{"formula": "ordered Cs3TeSe0.5S0.5", "sg": "P3", "case": "keeping the Fr6Te2SeS lattice", "xc": "GGA-PBEsol", "calculated energy band gap [eV]": 1.40}
{"formula": "cesium cadmium nitrite (CsCd(NO2)3)", "sg": "R3", "xc": "r²SCAN", "energy above hull (E_hull) [meV/atom]": 101, "atomisation energy per atom [eV/atom]": 3.73, "mass density [g cm⁻³]": 3.93}
{"formula": "Sr8RuPtO12", "sg": "R-3", "xc": "GGA-PBEsol", "heat of formation [eV/atom]": -2.40}
{"formula": "K3Pb2NpTe6", "sg": "C2/m", "xc": "r2SCAN+rVV10", "single-crystal elastic constant C44 [GPa]": 19.7, "single-crystal elastic constant C55 [GPa]": 19.5, "single-crystal elastic constant C66 [GPa]": 14.9, "single-crystal elastic constant C15 [GPa]": -9.1, "single-crystal elastic constant C25 [GPa]": 9.7, "single-crystal elastic constant C35 [GPa]": 0.4}
{"formula": "Cmcm YSi(010) on F-43m BeS(110)", "xc": "r2SCAN+rVV10", "shortest nearest-neighbour distance across the interface [Å]": 2.66, "dipole potential step across the interface [eV]": -1.39}
{"formula": "In5BP4Sb2", "sg": "Pm", "xc": "PET-OMAD-S (machine-learned potential)", "polycrystalline shear modulus in the Voigt-Reuss-Hill approximation [GPa]": 28.73, "E_VRH [GPa]": 74.64, "Poisson's ratio (Voigt–Reuss–Hill average)": 0.299, "calculated Vickers hardness (empirical relation) [GPa]": 4.339, "polycrystalline longitudinal elastic wave velocity vl [km/s]": 4.382, "polycrystalline transverse sound velocity [km/s]": 2.347}
{"formula": "MgZrPd2Sb2", "sg": "I-42d", "xc": "r²SCAN", "Mg-site Vzz [×10²¹ V/m²]": 0.054, "magnesium electric field gradient (EFG) asymmetry parameter": 0.00, "abs(CQ) for Mg [MHz]": 0.260, "highest Mg NQR frequency [MHz]": 0.078, "Zr-site Vzz [×10²¹ V/m²]": -0.105, "zirconium electric field gradient (EFG) asymmetry parameter": 0.00}
{"formula": "NiAuBi4", "sg": "C2/c", "xc": "r2SCAN+rVV10", "plasma energy ħω_p [eV]": 3.86, "Fermi velocity vF (rms) [×10⁵ m/s]": 5.12, "electrical resistivity times electron MFP [×10⁻¹⁶ Ω m²]": 18.6, "lowest Drude plasma frequency [eV]": 3.49, "maximum plasma frequency [eV]": 4.34, "ρ × λ (best axis) [×10⁻¹⁶ Ω m²]": 15.1}
{"formula": "BaGaSb", "sg": "P3m1", "xc": "GGA-PBEsol", "remark": "doubtful", "static dielectric constant": 31.5}
{"formula": "AgCrHfS4", "sg": "Imma", "xc": "r²SCAN", "average spin moment per Cr atom including induced moments [Bohr magnetons]": 3}
{"formula": "V15Rh", "sg": "Pm-3m", "xc": "r²SCAN", "magnetisation μ0M [T]": 0.13, "degree of spin polarisation at the Fermi energy [%]": -21}
{"formula": "MnV5Cl12", "sg": "P-3m1", "xc": "r2SCAN+U+rVV10", "incompressibility [GPa]": 25}
{"formula": "Li3Cr2VO6", "sg": "C2/m", "xc": "r2SCAN+U", "dNN(Cr–O) [Å]": 2.00, "dNN(V–O) [Å]": 2.01, "dNN(Li–O) [Å]": 2.06}
{"formula": "Sr6Pd2Cu", "sg": "C2/m", "xc": "r2SCAN+rVV10", "VLT (10 nm film) [%]": 57, "hyperbolic bandwidth [eV]": 0.00, "average interband ε₂ between 800 and 2500 nm": 25}
{"formula": "CuGaSeS", "sg": "Cc", "xc": "r²SCAN", "occupied Se 4p band center relative to the valence band maximum [eV]": -3.80, "S 3p orbital occupancy per atom": 4.7, "occupied S 3p band center relative to the valence band maximum [eV]": -4.45}
{"formula": "VPt4S3Se7", "sg": "Cm", "xc": "HSE06+D3(BJ)", "largest atomic spin magnetic moment [Bohr magnetons]": 1.868}